Calculated properties

Na4SnSb3 [Amm2] by r2SCAN+rVV10 => smallest principal value of ħω_p 2.18 eV, flat-surface solar absorptance 42 %, plasmonic figure of merit −ε′/ε″ at 633 nm 0.51, spectral reflectance at 633 nm 50 %
SrMg$_4$Ga$_3$ [P4/mmm], wavelength: 800, thickness: 10 by PBEsol => smallest principal value of ħω_p 4.52 eV, median-to-maximum ratio of the plasma frequencies along the three principal axes 1, spectral reflectance at 800 nm 44 %, plasmonic figure of merit −ε′/ε″ at 800 nm 0.00, lightness L* 83, a* value -2
SrBiI [I4/mmm] by r²SCAN => smallest principal value of ħω_p 0.33 eV, flat-surface solar absorptance 42 %, plasmonic figure of merit −ε′/ε″ at 633 nm 0.61, spectral reflectance at 633 nm 69 %, visible light transmittance of a film 10 nm thick 87 %, reflectance contrast between polarisations at 633 nm 65 points
MgAuIn [F$\bar{4}$3m] by r²SCAN => smallest principal value of ħω_p 7.63 eV, flat-surface solar absorptance 21 %, plasmonic figure of merit −ε′/ε″ at 633 nm 3.08, spectral reflectance at 633 nm 87 %, visible light transmittance of a film 10 nm thick 53 %, reflectance contrast between polarisations at 633 nm 0 points
Nb2Sb3S4F [P-6m2] by r²SCAN => smallest principal value of ħω_p 0.72 eV, flat-surface solar absorptance 42 %, plasmonic figure of merit −ε′/ε″ at 633 nm 0.36, spectral reflectance at 633 nm 55 %, visible light transmittance of a film 10 nm thick 35 %
TiHCl [Pmmn] by r²SCAN => smallest principal value of ħω_p 0.39 eV, flat-surface solar absorptance 62 %, plasmonic figure of merit −ε′/ε″ at 633 nm 0.00, spectral reflectance at 633 nm 31 %, visible light transmittance of a film 10 nm thick 44 %, reflectance contrast between polarisations at 633 nm 1 points
NaLiSbBr4 [I-4m2] by r2SCAN+rVV10 => smallest principal value of ħω_p 0.15 eV, flat-surface solar absorptance 44 %, plasmonic figure of merit −ε′/ε″ at 633 nm 1.28, spectral reflectance at 633 nm 62 %
LiC$_8$ [R3m] by r2SCAN+rVV10 => smallest principal value of ħω_p 1.08 eV, flat-surface solar absorptance 44 %, plasmonic figure of merit −ε′/ε″ at 633 nm 6.88, spectral reflectance at 633 nm 64 %
SrCu$_2$Ga [R$\bar{3}$m], wavelength: 555, thickness: 10 by PBEsol => smallest principal value of ħω_p 2.99 eV, median-to-maximum ratio of the plasma frequencies along the three principal axes 1, width of the transparency window above the lowest plasmon 0.00 eV, spectral reflectance at 555 nm 59 %, plasmonic figure of merit −ε′/ε″ at 555 nm 0.86, lightness L* 81
BaMg$_3$In$_2$ [P6/mmm], wavelength: 250, thickness: 10 by PBEsol => smallest principal value of ħω_p 4.11 eV, median-to-maximum ratio of the plasma frequencies along the three principal axes 0.76, spectral reflectance at 250 nm 67 %, plasmonic figure of merit −ε′/ε″ at 250 nm 1.76, lightness L* 83, a* value 2
Mg2AlSi3 [P4/mmm], wavelength: 310, thickness: 10 by r²SCAN => smallest principal value of ħω_p 6.64 eV, spectral reflectance at 310 nm 83 %, plasmonic figure of merit −ε′/ε″ at 310 nm 1.83, lightness L* 85, a* value 4, b* -6
LiTiPd$_2$ [Fm$\bar{3}$m], wavelength: 633, thickness: 10 by PBEsol => smallest principal value of ħω_p 5.39 eV, median-to-maximum ratio of the plasma frequencies along the three principal axes 1, spectral reflectance at 633 nm 51 %, plasmonic figure of merit −ε′/ε″ at 633 nm 0.00, lightness L* 79, a* value -6
Li2MgBi [Fm-3m] by r²SCAN => smallest principal value of ħω_p 5.97 eV, flat-surface solar absorptance 44 %, plasmonic figure of merit −ε′/ε″ at 300 nm 1.06, spectral reflectance at 300 nm 66 %, visible light transmittance of a film 10 nm thick 24 %, reflectance contrast between polarisations at 300 nm 0 points
Mg3Hg2 [P4/mbm], wavelength: 250, thickness: 10 by PBE => smallest principal value of ħω_p 6.73 eV, spectral reflectance at 250 nm 78 %, plasmonic figure of merit −ε′/ε″ at 250 nm 3.22, lightness L* 92, a* value -2, b* -3
CaMgBiAs [I4/mmm] by r2SCAN+rVV10 => smallest principal value of ħω_p 0.31 eV, flat-surface solar absorptance 48 %, plasmonic figure of merit −ε′/ε″ at 555 nm 0.00, spectral reflectance at 555 nm 23 %, visible light transmittance of a film 10 nm thick 63 %, reflectance contrast between polarisations at 555 nm 22 points
Mg2Sb [F-43m] by r²SCAN => smallest principal value of ħω_p 5.98 eV, flat-surface solar absorptance 43 %, plasmonic figure of merit −ε′/ε″ at 250 nm 1.14, spectral reflectance at 250 nm 62 %, visible light transmittance of a film 10 nm thick 19 %
Pd$_2$In$_3$ [P$\bar{3}$m1], wavelength: 633, thickness: 10 by PBEsol => smallest principal value of ħω_p 4.78 eV, median-to-maximum ratio of the plasma frequencies along the three principal axes 1, spectral reflectance at 633 nm 60 %, plasmonic figure of merit −ε′/ε″ at 633 nm 0.19, lightness L* 81, a* value 2
YCI [C2/m] by r2SCAN+rVV10 => smallest principal value of ħω_p 0.58 eV, flat-surface solar absorptance 61 %, plasmonic figure of merit −ε′/ε″ at 633 nm 0.00, spectral reflectance at 633 nm 33 %, reflectance contrast between polarisations at 633 nm 62 points, visible light transmittance of a film 10 nm thick 87 %
W3SiP2 [Amm2], wavelength: 633, thickness: 10 by r²SCAN => smallest principal value of ħω_p 4.74 eV, spectral reflectance at 633 nm 45 %, plasmonic figure of merit −ε′/ε″ at 633 nm 0.00, lightness L* 72, a* value -1, b* 6
LiPd [P$\bar{6}$m2], wavelength: 633, thickness: 10 by r²SCAN => smallest principal value of ħω_p 3.51 eV, spectral reflectance at 633 nm 59 %, plasmonic figure of merit −ε′/ε″ at 633 nm 0.57, lightness L* 81, a* value -1, b* 4
PbZrBr$_2$ [P$\bar{3}$m1] by r2SCAN+rVV10 => smallest principal value of ħω_p 0.01 eV, flat-surface solar absorptance 50 %, plasmonic figure of merit −ε′/ε″ at 1550 nm 2.11, spectral reflectance at 1550 nm 72 %, reflectance contrast between polarisations at 1550 nm 56 points
HgTaS2 [Pmc21], wavelength: 1200, thickness: 10 by r2SCAN+rVV10 => smallest principal value of ħω_p 1.00 eV, median-to-maximum ratio of the plasma frequencies along the three principal axes 0.53, width of the transparency window above the lowest plasmon 0.00 eV, spectral reflectance at 1200 nm 54 %, plasmonic figure of merit −ε′/ε″ at 1200 nm 0.57, lightness L* 56
LiBa$_2$Sb$_3$ [I4mm] by r2SCAN+rVV10 => smallest principal value of ħω_p 0.43 eV, flat-surface solar absorptance 47 %, plasmonic figure of merit −ε′/ε″ at 1064 nm 2.93, spectral reflectance at 1064 nm 69 %, visible light transmittance of a film 10 nm thick 71 %, reflectance contrast between polarisations at 1064 nm 65 points
BaPtBi [P6$_3$/mmc] by r2SCAN+rVV10 => smallest principal value of ħω_p 1.23 eV, flat-surface solar absorptance 53 %, volume-normalized absorption cross-section of a small spherical particle in water, averaged over λ = 400–700 nm 23.3 μm² per μm³
rock-salt mercury(II) telluride by r2SCAN+rVV10 => smallest principal value of ħω_p 6.38 eV, flat-surface solar absorptance 38 %, plasmonic figure of merit −ε′/ε″ at 800 nm 0.00
Ba$_2$PbBiO$_6$ [Fm$\bar{3}$m] by r²SCAN => smallest principal value of ħω_p 3.66 eV, flat-surface solar absorptance 61 %, visible light transmittance of a film 200 nm thick 40 %
MgHgCd [I4mm], wavelength: 300, thickness: 10 by PBEsol => smallest principal value of ħω_p 5.18 eV, median-to-maximum ratio of the plasma frequencies along the three principal axes 1, spectral reflectance at 300 nm 85 %, plasmonic figure of merit −ε′/ε″ at 300 nm 3.95, lightness L* 94, a* value 0.00
Ba$_3$Pt$_4$Sb$_2$ [P$\bar{6}$2m] by r2SCAN+rVV10 => smallest principal value of ħω_p 1.83 eV, flat-surface solar absorptance 53 %, plasmonic figure of merit −ε′/ε″ at 1064 nm 0.26, spectral reflectance at 1064 nm 51 %, visible light transmittance of a film 10 nm thick 39 %, reflectance contrast between polarisations at 1064 nm 45 points
ZnAl [P63/mmc], wavelength: 633, thickness: 10 by PBEsol => smallest principal value of ħω_p 8.94 eV, median-to-maximum ratio of the plasma frequencies along the three principal axes 0.91, spectral reflectance at 633 nm 91 %, plasmonic figure of merit −ε′/ε″ at 633 nm 2.63, lightness L* 96, a* value 0.00
MgCuGe [P4/nmm] by r²SCAN => smallest principal value of ħω_p 4.82 eV, flat-surface solar absorptance 40 %, plasmonic figure of merit −ε′/ε″ at 250 nm 0.80, spectral reflectance at 250 nm 59 %, visible light transmittance of a film 10 nm thick 55 %, reflectance contrast between polarisations at 250 nm 4 points
SrPtAs [P6$_3$/mmc] by r²SCAN => smallest principal value of ħω_p 1.41 eV, flat-surface solar absorptance 49 %, plasmonic figure of merit −ε′/ε″ at 633 nm 0.98, spectral reflectance at 633 nm 61 %, visible light transmittance of a film 10 nm thick 61 %
rhombohedral BaYTe2 [R-3m] by r2SCAN+rVV10 => smallest principal value of ħω_p 3.54 eV, flat-surface solar absorptance 63 %, plasmonic figure of merit −ε′/ε″ at 800 nm 0.14